Computed values

crystal; space group; functional; result
C6FLi3N6O6Sr2; P63/m, hexagonal; r2SCAN meta-GGA; "hole Fröhlich coupling constant 7.28; average ħω_LO 54 meV"
AsRhS; P213, cubic; r2SCAN meta-GGA; "hole Fröhlich coupling constant 0.134; binding energy E_pol of a hole polaron 4.5 meV; effective mass of the hole polaron 0.45 m_e; average ħω_LO 34 meV"
AlK2NaP2; Ibam, orthorhombic; r2SCAN+rVV10 and r2SCAN; "hole Fröhlich coupling constant 3.35; binding energy E_pol of a hole polaron 109 meV; average ħω_LO 32 meV"
Bi(SeO3)Cl; P212121; r2SCAN meta-GGA; "hole Fröhlich coupling constant 10.0; average ħω_LO 38 meV"